First-principles data

| formula | symmetry | functional | ΔE$_{f}$ [eV atom⁻¹] |
|---|---|---|---|
| Y2Zn4AlGa3 | C222 | HSE06 | -0.45 |